Q: What does RPBE give for Ni8Ir(301) surface (I4/mmm)?
A: The H adsorption energy (RPBE) is -0.43 eV, the O adsorption energy (RPBE) is 0.33 eV and the RPBE adsorption energy difference E_ads(H) − E_ads(O) is -0.76 eV.